{"formula": "AlBiSr2O6", "sg": "#87", "xc": "DFT-r2SCAN", "nearest neighbours (Al–O) [Å]": 1.91, "nearest neighbours (Bi–O) [Å]": 2.08, "nearest neighbours (Sr–O) [Å]": 2.60}
{"formula": "VNb3RbCl11", "sg": "#62", "xc": "r²SCAN+U", "largest spin moment within a sphere [μB]": 2.45, "best other order less best altermagnet [meV per magnetic atom]": -2.2}